r2SCAN+rVV10 run on Fr2NaPuCl6 [Fm-3m, no. 225] finished: volume per atom = 31.7 Å³ per atom
r²SCAN run on CrNi15Ge4 [P4/mmm, no. 123] finished: E_form = -0.18 eV/atom